First-principles data

Crystal  Symmetry  Case  Theory  Remark  Substitution energy E_sub [eV]
V2MoMn  Fm-3m, no. 225  Zn dopant on a Mn site, 1 in 8  PET-OMat-S (machine-learned potential)  -  0.77
CsK2ScP2O8  P-3m1, no. 164  Sr dopant on a K site, 1 in 4  PBEsol  -  0.80
GaB2P3  Cm, no. 8  Sn dopant on a P site (site 2 of 6), 1 in 12  SOGGA  doubtful: it includes the strain energy of another functional's geometry  2.07
chalcopyrite AgAlSe2  I-42d  Ge substituting for Se, 1 in 16  r2SCAN  -  3.10